First-principles data

At the r2SCAN level, the 155Gd Mössbauer spectrum of trigonal Gd$_{2}$Pd$_{3}$PtSn$_{2}$ (space group P3m1) shows an average isomer shift relative to the SmPd$_{3}$ source of 0.37 mm/s.